Computed values

With r²SCAN+rVV10, we obtain for Bi (C2/m) a bandwidth of hyperbolic dispersion of 0.00 eV and a mean interband ε″ (800–2500 nm) of 20. With DFT (r2SCAN), we obtain for Mn₂AlCr₃S₈ (R-3m) a net magnetization of 0.00 Bohr magnetons per atom. With DFT (r2SCAN), we obtain for the (101) facet of Ti₄NbC₄ (I4/m) (Ti-terminated, with C and Ti beneath) a directionally averaged tensile surface stress of 0.8 N/m. Calculations on Li₂Nb₃O₃ (C2/m) with DFT (r2SCAN) yield a ρ of 5.84 g/cm³, a cohesive energy per atom of 5.78 eV atom⁻¹ and a D(E_F) of 0.203 per eV per atom. Calculations on cubic ZnSe (110) with an orthorhombic TlI (001) overlayer with r²SCAN+rVV10 with HSE06 band edges yield a hole barrier from the film into the substrate of -0.40 eV. Calculations on GeSbS (Pnna) (at 300 K) with r²SCAN+rVV10 yield a median speed of the phonons responsible for heat conduction along the hardest heat-flow direction of 1.0 km/s and a median τ of heat-carrying phonons along the direction of lowest κ of 110 ps. With DFT (r2SCAN), we obtain for Cu₃Au₈Zn₂ (Cmmm) a 3d orbital population per Cu atom (occupied states) of 9.8, a copper 3d band centre (filled states only, Fermi level at zero) of -2.45 eV, a 5d orbital population per Au atom (occupied states) of 9.8, a gold 5d band centre (filled states only, Fermi level at zero) of -4.74 eV, a 3d orbital population per Zn atom (occupied states) of 10 and a zinc 3d band centre (filled states only, Fermi level at zero) of -7.67 eV. Calculations on Mg4Mn9O13 (R3m) with r²SCAN+U yield a ⟨V_Bader⟩(Mg) of 4.6 Å³, a ⟨V_Bader⟩(Mn) of 9.4 Å³ and a ⟨V_Bader⟩(O) of 13.0 Å³. Calculations on LaPt₆B₂ (P6/mmm) with DFT (r2SCAN) yield an interband contribution to ε_2 at 3 eV of 12 and an interband contribution to ε_2 at 5 eV of 8.8. With r²SCAN+U, we obtain for CoCmO₃ (R-3c) a magnitude of the Cm spin magnetic moment with spin-orbit coupling of 6.20 μ_B. Calculations on Sc4CoAs (Pnma) with DFT (r2SCAN) yield a mean atoms-in-molecules (AIM) charge on Sc of 1.30 e, a mean atoms-in-molecules (AIM) charge on Co of -3.07 e and a mean atoms-in-molecules (AIM) charge on As of -2.14 e. With DFT (r2SCAN), we obtain for Sr2CaWO6 (Pmmn) a ⟨V_Bader⟩(Sr) of 17.8 Å³, a ⟨V_Bader⟩(Ca) of 10.6 Å³, a ⟨V_Bader⟩(W) of 8.4 Å³ and a ⟨V_Bader⟩(O) of 14.7 Å³.